Formula, Symmetry, Functional, Remark, Net moment [μB/formula unit]
rhombohedral CoLaO₃, -, r²SCAN+U, -, 0.00
Cu₆LuN₈, Fm3̄m, DFT-HSE06, another spin order may be lower, 3.0
Ca₂Sb₂O₇, Imma, DFT-HSE06, -, 0.00
Rb2CoH5, P4/mmm, DFT-r2SCAN, -, 0.00
LiVS2, C2/m, DFT-PBEsol, -, 0.00
Al₂Co₁₅La₂, R3̄m, DFT-r2SCAN, -, 23.25
TaBe, Cmcm, DFT-r2SCAN, -, 0.00
Ga₃AlRu₄Mn₄Nb₄, P4̄3m, OFR2, another spin order may be lower, 3.76
LuBa₂₆O₂₆N, Fm3̄m, r²SCAN0, -, 0.00
Cu₂Li₂O₃, C2, r²SCAN+U, -, 0.08
TaRuBiO₇, Imma, r²SCAN+rVV10, the magnetic order is undecided, 0.34
In₂KF₇, Cmmm, DFT-PBEsol, -, 0.00
CoAl2F9, P-3m1, r²SCAN+U, the magnetic order is undecided, 0.00
Zn₄Co₃, R3̄m, DFT-r2SCAN, -, 5.14
ilmenite-type ZnSnO3, R-3, r²SCAN+rVV10, -, 0.00
InIr₂U₂, P4/mbm, DFT-r2SCAN, other calculations of this phase find no net moment, 3.86
LaHCl, R-3m, r²SCAN+rVV10, -, 0.00
Co₃MgCaO₈, Cm, DFT-r2SCAN, another spin order may be lower, 3.00
NbCuGa, Amm2, DFT-r2SCAN, -, 0.00
Mg2SnGeSb4, I-4, DFT-r2SCAN, -, 0.00
Gd₄BCl₅, C2/m, r²SCAN+rVV10, -, 0.00
Li4CoCr3O8, P2/m, r²SCAN+U, -, 0.00
MnAg2Sn, Fm-3m, DFT-PBEsol, another spin order may be lower, 4.14
V₅Li₉Si₂O₁₆, P1̄, r²SCAN+U, -, 0.00
AgCu₅P₂, P4mm, r²SCAN+rVV10, -, 0.00
Lu15In4NbN20, R3m, DFT-r2SCAN, -, 0.00
Pt₉Co₂Mn, P4/mmm, LDA+SOC, -, 9.07
CoLu, R3̄m, DFT (LDA), another spin order may be lower, 0.56
B14Se5, P1, r²SCAN+rVV10, -, 0.00
ZnPb₂F₆, P31c, DFT-PBEsol, -, 0.00
BiPd₂Te, P6̄m2, DFT-r2SCAN, -, 0.00
Sr₆Pb₁₂O₄H₄S₁₅I₂, C2/m, vdW-DF3-opt2, -, 0.00